When Bi4Ru6O19 [P1] is calculated with r2SCAN, the oxygen 2p occupation number per atom is 4.8 and the occupied O 2p band centre relative to the VBM is -4.16 eV.
When intermetallic VCoNiZn [P4mm, no. 99] is calculated with r2SCAN, the vanadium 3d occupation number per atom is 4.0, the occupied V 3d band center relative to the Fermi level is -2.24 eV, the cobalt 3d occupation number per atom is 7.9, the occupied Co 3d band center relative to the Fermi level is -2.34 eV, the nickel 3d occupation number per atom is 8.9 and the occupied Ni 3d band center relative to the Fermi level is -2.33 eV.
When Ni$_2$BiAs (nickel bismuth arsenide) [Pbcm, no. 57] is calculated with r2SCAN, the arsenic 4s occupation number per atom is 1.7, the occupied As 4s band center relative to the Fermi level is -11.73 eV, the arsenic 4p occupation number per atom is 3.7 and the occupied As 4p band center relative to the Fermi level is -4.30 eV.
We ran r²SCAN+rVV10 on C$_7$H$_{12}$O$_6$ [P2$_1$, no. 4] and found that its carbon 2p occupation number per atom is 2.5, its occupied C 2p band centre relative to the VBM is -5.16 eV, its hydrogen 1s occupation number per atom is 0.6, its occupied H 1s band centre relative to the VBM is -5.28 eV, its oxygen 2p occupation number per atom is 4.7 and its occupied O 2p band centre relative to the VBM is -3.79 eV.